- La2NiIr4Ga3 [P-4m2]: DFT (r2SCAN) electrons per atom (filled shells, La 5d) 2.0, band centre from the Fermi level (filled shells, La 5d) -2.86 eV, electrons per atom (filled shells, La 4f) 0.2, band centre from the Fermi level (filled shells, La 4f) -1.93 eV, electrons per atom (filled shells, Ni 3d) 8.7, band centre from the Fermi level (filled shells, Ni 3d) -1.90 eV